Within r2SCAN+rVV10, Y2AlTe in Cmcm is found to have a density of states at the Fermi energy of 0.60 per eV per atom. orthorhombic In3AgY2 in Pmm2 was studied in r²SCAN, where its elastic stiffness constant C44 equals 43.0 GPa, its elastic stiffness constant C55 equals 45.0 GPa and its elastic stiffness constant C66 equals 45.9 GPa.